{"compound": "BaSrMg4", "space_group": "P63mc", "method": "r2SCAN", "volume [Å³ per atom]": 32.7}
{"compound": "Na2AuAs", "space_group": "Cmcm", "method": "r2SCAN+rVV10", "magnetization M [μB/atom]": 0.00}